With r²SCAN+U, we obtain for V3O6(AsO4) [Pc] a unit cell volume (28 atoms) of 360.4 Å³. Calculations on Zr2Ti2Si3GeTe4 [Fmm2, #42] with PBEsol yield a volume of the unit cell of 952.5 Å³ and a number of formula units Z of 4. With r²SCAN+rVV10, we obtain for Ni3AgGe [P-3] a unit cell volume of 732.6 Å³, a number of atoms in the cell of 60 and a volume per atom of 12.21 Å³. With r²SCAN+rVV10, we obtain for WMoSeS3 [P3m1, #156] a cell volume of 224.4 Å³, a number of atoms in the cell of 12 and a volume per atom of 18.70 Å³. With PBEsol, we obtain for ordered In0.75Ga0.25Te [I422, #97] a conventional cell volume of 471.4 Å³ and a number of atoms in the cell of 16. With AM05, we obtain for Mn2FeGa [P4/mmm, #123] a unit cell volume of 46.21 Å³, a number of formula units Z of 1 and a volume per atom of 11.55 Å³. With r2SCAN, we obtain for KBaYWO6 [P4/nmm, #129] a conventional cell volume (Z = 2) of 290.4 Å³. With PET-OMat-S (machine-learned potential), we obtain for Cd4SeS3 [P-43m, #215] a unit-cell volume of 216.4 Å³ and a number of formula units Z of 1. With r2SCAN, we obtain for Ce3Ni2Sn7 [Cmmm, #65] a unit cell volume (24 atoms) of 579.6 Å³ and a volume per atom of 24.15 Å³. Calculations on NbO(AsO4) [Pna21, #33] with r2SCAN yield a volume of the conventional unit cell (28 atoms) of 429.5 Å³. Calculations on LuSe2 [Pmmn, #59] with PET-OMat-S (machine-learned potential) yield a volume of the unit cell of 131.5 Å³, a number of formula units Z of 2 and a volume per atom of 21.91 Å³. Calculations on Ti6Cd2Cu [Fmmm, #69] with PBEsol yield a volume of the conventional unit cell (Z = 4) of 599.4 Å³ and a volume per atom of 16.65 Å³. With r2SCAN, we obtain for CaReSb2 [P4/nmm] a volume of the conventional unit cell (Z = 2) of 194.3 Å³. Calculations on zinc sulfide (ZnS) [P42/mnm, #136] with Stillinger-Weber (force field) yield a volume of the conventional unit cell (Z = 4) of 177.2 Å³. Calculations on InGaNSb [R3m] with SevenNet-l3i5 (machine-learned potential) yield a unit cell volume (hexagonal axes, Z = 3) of 270.3 Å³ and a volume per atom of 22.52 Å³. With r2SCAN, we obtain for Ta3C2 [P-3m1] a volume of the unit cell of 255.2 Å³ and a number of atoms in the cell of 20. Calculations on Ti2TaNbN4 [I4/mmm] with r²SCAN+SOC yield a unit cell volume (16 atoms) of 162.1 Å³ and a volume per atom of 10.13 Å³. Calculations on rock salt hafnium carbide with PBEsol yield a conventional cell volume of 97.65 Å³ and a number of atoms in the cell of 8. Calculations on Au4Ge4Bi3Sb [P3m1, #156] with BEEF-vdW yield a cell volume (Z = 1) of 295.2 Å³. Calculations on Sc3PtGa5 [P-62m, #189] with SCAN+rVV10 yield a unit cell volume (9 atoms) of 153.2 Å³. Calculations on GeHfO4 [P21/c] with MACE-MPA-0 (machine-learned potential) yield a unit-cell volume (Z = 2) of 133.5 Å³ and a volume per atom of 11.12 Å³. With r²SCAN-L, we obtain for BaMgPd2Cd2 [P-3m1, #164] a unit cell volume of 146.9 Å³, a number of atoms in the cell of 6 and a volume per atom of 24.49 Å³. Calculations on Ni3Sn-type La3Al with r2SCAN yield a unit cell volume of 247.6 Å³ and a number of atoms in the cell of 8. With r2SCAN, we obtain for FeB-type hafnium monosilicide a volume of the unit cell (8 atoms) of 135.4 Å³ and a volume per atom of 16.92 Å³. With PBEsol, we obtain for Sn3Si2Ge4C3 [Cm] a unit-cell volume (24 atoms) of 447.8 Å³. Calculations on GaAlSbAs [Pmm2, #25] with r2SCAN yield a unit cell volume (4 atoms) of 103.8 Å³. Calculations on Li2AgF6 [P42/mnm, #136] with PBEsol yield a cell volume of 201.3 Å³, a number of formula units Z of 2 and a volume per atom of 11.19 Å³. With r²SCAN-L, we obtain for Na2LaInSe4 [P2/m, #10] a cell volume V of 209.7 Å³ and a number of formula units Z of 1. With r²SCAN+U, we obtain for ZnVSi2O6 [C2/c, #15] a cell volume of 447.6 Å³ and a number of atoms in the cell of 40. Calculations on La3LuO6 [Cm, #8] with MACE-MPA-0 (machine-learned potential) yield a unit-cell volume (20 atoms) of 316.4 Å³. Calculations on AlTa3O6 [P63/mcm, #193] with r2SCAN yield a unit-cell volume (20 atoms) of 217.6 Å³. Calculations on Ni2AuSn [Fm-3m, #225] with AM05 yield a volume of the conventional unit cell (16 atoms) of 226.4 Å³.